formula, space group, method, theoretical band gap [eV]
Ca2Zr7O16, C2/m, HSE06, 5.1